Simulation summary

cubic FeMn (Pm-3m) was studied in DFT (r2SCAN) (remark: other calculations of this phase find no net moment), where its total magnetic moment per formula unit equals 6.35 μB. trigonal AgCu2Mg (P3m1) was studied in DFT (r2SCAN), where its total magnetic moment per formula unit equals 0.00 μB. Within DFT (r2SCAN), tetragonal Al8Fe4Ca (I4/mmm) is found to have a total magnetic moment per formula unit of 7.89 μB. Within DFT (r2SCAN), orthorhombic KRbS (Pnma) is found to have a total magnetic moment per formula unit of 0.00 μB. Within DFT (r2SCAN), gamma-CuTi is found to have a total magnetic moment per formula unit of 0.00 μB. rock-salt NaF was studied in r²SCAN+rVV10, where its total magnetic moment per formula unit equals 0.00 μB. Within r²SCAN+U, monoclinic V4Zn2O9 (C2/m) (remark: the magnetic order is undecided) is found to have a total magnetic moment per formula unit of 0.00 μB. tetragonal Ru2SrAs2 (I4/mmm) was studied in DFT-PBEsol, where its total magnetic moment per formula unit equals 0.00 μB.